Computed values

We ran LAK on Ti<sub>2</sub>ZrBa<sub>3</sub>O<sub>9</sub> in Amm2 ((001) in-plane biaxial strain of +0.5%) (remark: doubtful) and found that its hole mass (harmonic mean over directions) is 1.445 m_e. We ran r2SCAN-L on palmierite-type strontium orthovanadate ((0001) in-plane biaxial strain of +3%) (remark: doubtful) and found that its hole mass (harmonic mean over directions) is 2.479 m_e. We ran GAM on Cd<sub>3</sub>LiRbO<sub>4</sub> in Cm and found that its hole mass (harmonic mean over directions) is 0.986 m_e. When MnZrBa<sub>2</sub>O<sub>6</sub> in Fm-3m is calculated with GGA-PBEsol (remark: not the ground state; doubtful), the hole mass (harmonic mean over directions) is 3.417 m_e.